First-principles data

At the r²SCAN with HSE06 band edges level, a S substitutional on O in α-beryllium oxide (remark: further charges may be stable) shows a (0/2−) transition level above the valence band of 9.10 eV and a (0/2−) transition level below the conduction band of 0.47 eV.
At the hybrid DFT (HSE06) level, a Si substitutional on B in Cs₃B₆H₁₂Se₄Br [P6₃mc] (6c (0.44, 0.56, 0.67)) shows a (+/−) transition level above the valence band of 3.19 eV and a (+/−) transition level below the conduction band of 2.43 eV.
At the r²SCAN+rVV10 with HSE06 band edges level, interstitial H in SnB2O3F2 [P31m] (remark: further charges may be stable) shows a (+/−) transition level above the valence band of 3.32 eV and a (+/−) transition level below the conduction band of 2.49 eV.
At the PBE0 level, a Hf vacancy defect neighboring a Ti substitutional on Hf in ferroelectric orthorhombic hafnium oxide (remark: Ti_Hf–v_Hf(-4) may not be converged; Ti_Hf–v_Hf(-5) may not be converged; Ti_Hf–v_Hf can rearrange into a lower defect) shows a (4−/5−) transition level above the valence band of 5.06 eV.
According to r²SCAN with HSE06 band edges, a N substitutional on As in CaGa₂As₂ [P6₃/mmc] (remark: further charges may be stable) has a (0/2−) transition level above the valence band of 0.36 eV and a (0/2−) transition level below the conduction band of 0.12 eV.
According to r²SCAN with HSE06 band edges, H in an interstitial position in β-cadmium diphosphide has a (+/−) transition level above the valence band of 1.44 eV and a (+/−) transition level below the conduction band of 0.70 eV.
At the r²SCAN+rVV10 with HSE06 band edges level, a Cl substitutional on S in rock salt strontium sulfide [Fm3̄m] shows a (+/0) donor level above the valence band of 3.39 eV and a (+/0) donor level below the conduction band of 0.05 eV.
At the hybrid DFT (HSE06) level, a Cl substitutional on O in BiMg₂O₂(PO₄) [Pnma] (Wyckoff position 8d at (0.0, 0.5, 0.83)) shows a (+/0) donor level above the valence band of 4.23 eV, a (+/0) donor level below the conduction band of 0.85 eV, a (0/−) acceptor level above the valence band of 4.68 eV and a (0/−) acceptor level below the conduction band of 0.40 eV.
At the r²SCAN with HSE06 band edges level, a P substitutional on Si in Cu₂CdSiTeSe₃ [Cm] shows a (+/0) donor level above the valence band of 0.92 eV, a (+/0) donor level below the conduction band of 0.45 eV, a (0/−) acceptor level above the valence band of 1.29 eV and a (0/−) acceptor level below the conduction band of 0.08 eV.
At the PBE0 level, H in an interstitial position neighboring an Y substitutional on Hf in ordered Hf₀.₅Zr₀.₅O₂ [Pc] (ordered arrangement of the alloy atoms) shows a (+/0) donor level above the valence band of 0.81 eV and a (0/2−) transition level above the valence band of 4.41 eV.
At the DD-RSH-CAM level, Ga on the Ge site in SrGa₂Ge₂O₈ [P2₁/c] (4e Wyckoff site, (x, y, z) = (0.06, 0.08, 0.74)) shows a (+/0) donor level above the valence band of 2.14 eV, a (+/0) donor level below the conduction band of 5.47 eV, a (0/−) acceptor level above the valence band of 3.37 eV and a (0/−) acceptor level below the conduction band of 4.23 eV.
According to hybrid DFT (HSE06), a F substitutional on O in zirconium tungstate (ZrW₂O₈) [P2₁3] (4a (0.48, 0.48, 0.48)) has a (+/0) donor level above the valence band of 4.01 eV, a (+/0) donor level below the conduction band of 1.17 eV, a (0/−) acceptor level above the valence band of 4.69 eV and a (0/−) acceptor level below the conduction band of 0.50 eV.